Compound & Symmetry & System & Functional & Remark & Result \\
\hline
GaN & - & silver at an interstitial site & DD-RSH-CAM & further charges may be stable & (1+/0) charge transition level above the VBM 3.60 eV; donor ionization energy (1+/0) 0.03 eV \\
BaB$_{2}$F$_{8}$ & C2/m, monoclinic & boron vacancy & HSE06 hybrid DFT & - & (1+/0) charge transition level above the VBM 2.68 eV; donor ionization energy (1+/0) 7.94 eV; acceptor ionization energy (0/1-) 3.59 eV; (0/1-) charge transition level below the CBM 7.03 eV; (1-/2-) charge transition level above the VBM 3.99 eV; (1-/2-) charge transition level below the CBM 6.63 eV \\
monoclinic Ga2S3 & Cc & Zn on Ga's site, site 4a at 0.16 0.4 0.49 & HSE06 hybrid DFT & further charges may be stable & acceptor ionization energy (0/1-) 0.61 eV; (0/1-) charge transition level below the CBM 2.34 eV \\
diamond (C) & - & beryllium–oxygen complex (Be$_\text{C}$–O$_\text{C}$) & r2SCAN meta-GGA & - & (1+/0) charge transition level above the VBM 0.08 eV; acceptor ionization energy (0/1-) 1.70 eV; (1-/2-) charge transition level above the VBM 4.03 eV \\